## ZnH4C4O4 (C2)
DFT (r2SCAN) results
maximum polar LO phonon wavenumber: 3106 cm^-1

## Bi4MnS7 (C2/m)
r2SCAN+rVV10 and PBEsol+U results
maximum polar LO phonon wavenumber: 309 cm^-1

## pyroxene CaNiGe2O6
r2SCAN+U and HSE06 results
maximum polar LO phonon wavenumber: 877 cm^-1

## Zn2SnO4 (P4122)
DFT (r2SCAN) results
maximum polar LO phonon wavenumber: 657 cm^-1